C16H12N2O4PbS (P-1); r2SCAN+rVV10; effective mass of holes in the [110] direction 4.0 m0
MnCoGe (Pnma); DFT-r2SCAN; average QTAIM atomic volume of Mn 11.3 Å3; average QTAIM atomic volume of Co 12.5 Å3; average QTAIM atomic volume of Ge 15.1 Å3
rock salt ZrN, +3% biaxial strain in the (111) plane; DFT-r2SCAN; ρλ perpendicular to the c-axis 7.151 10⁻¹⁶ Ω m²; bulk resistivity × MFP, c direction 7.024 10⁻¹⁶ Ω m²; strain energy per atom 28.40 meV atom⁻¹; avg. in-plane stress (+ = tension) 12.68 GPa
Mg$_{3}$Ag$_{4}$Al (I4/mmm); DFT-r2SCAN; mean atomic volume 17.4 Å^3/atom
CsNaPb2Cl6 (R3); r2SCAN+rVV10; first-neighbor distance r(Pb–Cl) 2.83 Å; first-neighbor distance r(Na–Cl) 2.85 Å; first-neighbor distance r(Cs–Cl) 3.36 Å
GaBP$_{2}$ (Pm), neutral Ga-on-B antisite (site 1 of 3), 24-atom cell, from the pure elements; PET-OMat-S (machine-learned potential); E$_{form}$ -0.58 eV
NiPt$_{6}$Cu (C2/m); r2SCAN+SOC; m$_{orb}$(Cu) for M ∥ b -0.006 μ_B
Mg3In2Ga2 (C2/m); DFT-r2SCAN; real dielectric function ε$_{1}$(633 nm) -35; ε$_{2}$ at 633 nm 24
Zn2CoWO6 (R3, no. 146), T = 300 K; r2SCAN+U; κ$_{L}$ along a 2.7 W m-1 K-1; κ$_{L}$,b 2.7 W m-1 K-1; phonon thermal conductivity parallel to c 2.4 W m-1 K-1
Cs$_{2}$PbCd$_{2}$Se$_{4}$ (C2/m); r2SCAN+rVV10; E$_{f}$ -1.01 eV atom⁻¹
Zn2LaInSi (I4mm); PET-OMat-S (machine-learned potential); mean atomic volume 21.2 Å^3/atom
HfTaB$_{4}$ (P6/mmm); DFT-r2SCAN; E$_{f}$ -0.89 eV atom⁻¹
BaNiO2 (No. 63), substitutional Cl on the O site (Cl_O); DFT-HSE06; E(+/0) - E$_{VBM}$ 1.24 eV; E$_{CBM}$ - E(+/0) 1.44 eV; E(0/−) - E$_{VBM}$ 2.41 eV; E$_{CBM}$ - E(0/−) 0.27 eV
SrMgAg$_{2}$Ga$_{2}$, slab cut parallel to the (10$\bar{1}$0) plane, about 12 Å thick, with Au for the outermost Ag; DFT-PBEsol; E$_{vac}$ − E$_{F}$ 4.28 eV
MgGeO$_{3}$ (P2$_{1}$/m), free-standing 2D crystal, 1 layer; rev-vdW-DF2; E$_{vac}$ − E$_{VBM}$ 8.20 eV
Ca$_{3}$Mg$_{2}$Cu$_{2}$As$_{4}$ (P$\bar{3}$m1); HSE06+SOC; intrinsic a-axis thermopower at 600 K 158 uV/K; intrinsic a-axis thermopower at 900 K 127 uV/K; Seebeck coefficient along c at zero doping and T = 600 K -825 uV/K; Seebeck coefficient along c at zero doping and T = 900 K -663 uV/K
SrCuTeO$_{5}$ (C2/c); r2SCAN+U; antiferromagnetic transition temperature 9.6 K; mean-field critical temperature 14 K; Weiss temperature θ$_{W}$ -15 K; bandwidth of spin-wave excitations 9.4 meV; largest spin-wave velocity 5.4 km/s; slowest magnon speed 1.5 km/s
alpha-LiUO$_{2}$(PO$_{4}$); DFT-r2SCAN; formation energy relative to the convex hull 5 meV atom⁻¹; cohesive energy (E$_{coh}$) 5.91 eV atom⁻¹; calculated density 5.22 g/cm3; formation energy with SOC -2.866 eV atom⁻¹
Sr$_{2}$CaS$_{3}$ (P$\bar{3}$m1); r2SCAN+rVV10; CBM effective mass 0.42 m0
NbMn$_{2}$Pt$_{3}$ (P4/mmm); DFT-r2SCAN; E$_{f}$ -0.73 eV atom⁻¹
non-crystalline In$_{0.84}$Sn$_{0.16}$O$_{1.58}$; r2SCAN+rVV10 (remark: a learned potential made the glass); Cahill-Pohl minimum thermal conductivity at 300 K 0.90 W m-1 K-1; high-temperature amorphous limit of thermal conductivity (Cahill–Pohl) 1.0 W m-1 K-1; longitudinal sound velocity v$_{l}$ 5.02 km/s; transverse acoustic velocity 2.52 km/s
VSiO$_{3}$ (C2/c); optPBE-vdW (remark: not the ground state); maximum atom-resolved spin moment 2.669 μ_B
HfNiPdAl (P6$_{3}$mc); DFT-r2SCAN (remark: metallic, and in good metals electrons carry most of the heat); electronic thermal conductivity from the Wiedemann–Franz law at 300 K 34 W m-1 K-1; Pugh's ductility index (B/G) 2.64; v$_{l}$ 5.03 km/s; shear wave velocity 2.52 km/s; v$_{m}$ 2.83 km/s; Debye characteristic temperature 338 K; amorphous limit of the lattice thermal conductivity 0.90 W m-1 K-1
CaMg$_{2}$Cu (Cmcm); DFT-r2SCAN; real dielectric function ε$_{1}$(633 nm) -8.9; ε$_{2}$ at 633 nm 13
Tl$_{4}$SeIF (P2$_{1}$/m); r2SCAN+rVV10; Tl 6s orbital occupancy per atom 1.8; band center ε_6s − E$_{VBM}$ of occupied Tl states -4.76 eV; Tl 6p orbital occupancy per atom 0.8; band center ε_6p − E$_{VBM}$ of occupied Tl states -3.32 eV; Se 4p orbital occupancy per atom 4.5; band center ε_4p − E$_{VBM}$ of occupied Se states -1.71 eV
Zr$_{6}$FeTe$_{2}$ (P$\bar{6}$2m); DFT-r2SCAN; √⟨u²⟩ per Cartesian component for Zr at 298 K 0.076 Å; √⟨u²⟩ per Cartesian component for Fe at 298 K 0.088 Å; √⟨u²⟩ per Cartesian component for Te at 298 K 0.069 Å
ordered NiTe$_{1.5}$Se$_{0.5}$ (C2/m); r2SCAN+rVV10; bulk resistivity times mean free path along the axis where the product is largest 17.5 ×10⁻¹⁶ Ω m²
La16OsO16Se3S8 (Cm); DFT-r2SCAN; calculated density 5.80 g/cm3; energy relative to competing phases 134 meV atom⁻¹; cohesive energy (E$_{coh}$) 6.40 eV atom⁻¹
monoclinic Li$_{2}$SnO$_{3}$ (C2/c), CB electrons; HSE06+SOC; thermopower at 900 K for a doping level of 1e+18 cm⁻³ -532 uV/K; thermopower at 900 K for a doping level of 1e+19 cm⁻³ -336 uV/K; thermopower at 900 K for a doping level of 1e+20 cm⁻³ -154 uV/K
Ba$_{2}$Zn$_{4}$In$_{3}$Sn (P$\bar{4}$m2); DFT-r2SCAN; rigidity modulus 21.4 GPa; Young's modulus E 55.7 GPa; Poisson's ratio (μ) 0.30; calculated density 6.50 g/cm3; bulk modulus B 46.4 GPa; A$_{U}$ 0.06
HfZrCoNi (Amm2); SevenNet-0 (machine-learned potential); E$_{f}$ -0.44 eV atom⁻¹
ZrSeS (P3m1), (0001) face; r2SCAN+D4; surface energy γ 0.12 J/m^2